At the r2SCAN level, AgPt2Se3 (P-3m1, #164) shows a hole mass (in the ab plane) of 0.95 m_e and a hole mass (along c) of 1.1 m_e.

At the r2SCAN+rVV10 level, LaIn3S6 (P21/m, #11) shows a volume of 22 Å³/atom.

According to r2SCAN+rVV10, Tl3Ce3GeS8 (R-3m) has a site moments (Ce) of 0.40 μB.

According to r2SCAN, ordered Ga0.25Al0.75N (P-43m, #215) has a refractive index of 2.128.

According to PBEsol+DMFT, LaSmRh4Si4 (Cmmm, #65) (+0.5% biaxial strain in the (010) plane) has a mass enhancement of the quasiparticles of 1.043.

At the HSE06 level, NaBiZr2O6 (R3) shows a calculated widest gap near the Fermi level of 4.568 eV and a calculated gap between filled and empty levels of 4.568 eV.

According to MS-PBEl, SnMo3S2Se6 (P3m1, #156) has a density of states within about 0.4 eV of the Fermi level of 0.174 states/eV per atom.

According to r2SCAN+rVV10, TlPrTe2 (R-3m) has a distance to the next valence band of 0.89 eV.

According to r2SCAN+rVV10, NbGe2(0001) (P6222) on top of Al2O3(0001) (R-3c) has a shortest distance across of 2.47 Å and an interface dipole of -0.105 eV.

According to r2SCAN, Zn3SeS2 (Cc, #9) (at 600 K) has a lattice thermal conductivity (a) of 8.2 W/(m K), a lattice thermal conductivity (b) of 7.2 W/(m K) and a lattice thermal conductivity (c) of 8.2 W/(m K).

According to r2SCAN, an Y6C3S2(001) slab (C2/m, #12) (top layer 2 S, then 3 Y and, on the other side, top layer 3 Y, then 3 C) has a mean surface energy of 1.54 J/m² and a mean tensile surface stress averaged over directions of -0.2 N/m.

At the r2SCAN+U level, La3MnO6 (Cmc21) (remark: without LO-TO splitting) shows a top optical phonon of 607 cm-1.